According to optB88-vdW, CrFeH (Pmma) has a conventional cell volume of 47.34 Å³, a number of formula units Z of 2 and a volume per atom of 7.890 Å³.
At the DFT (r2SCAN) level, tetragonal Sc$_2$Mg$_2$Ag$_3$Zn (P$\bar{4}$m2, no. 115) shows a unit-cell volume of 148.5 Å³ and a number of atoms in the cell of 8.
According to DFT (r2SCAN), monoclinic BaCa$_{11}$Si$_4$Se$_{10}$ (P2$_1$/m, no. 11) has a unit-cell volume of 1375 Å³ and a number of formula units Z of 2.
At the DFT (PBEsol) level, YCuOSe (P4/nmm) shows a unit cell volume (Z = 2) of 126.6 Å³.
At the DFT (PBEsol) level, Mg5SeTe4 (I-4m2) shows a cell volume V of 636.3 Å³ and a number of atoms in the cell of 20.
At the DFT (PBE) level, monoclinic NaAsS$_2$ (P2$_1$/c, no. 14) shows a unit cell volume of 395.8 Å³, a number of formula units Z of 4 and a volume per atom of 24.74 Å³.
At the DFT (PBEsol) level, rhombohedral Mg$_6$WSO$_{12}$ (R$\bar{3}$, no. 148) shows a cell volume (hexagonal axes, Z = 3) of 608.5 Å³.
According to DFT (r2SCAN), Cs6OBrCl3 (R-3c) has a cell volume V (hexagonal axes) of 2641 Å³, a number of formula units Z of 6 and a volume per atom of 40.01 Å³.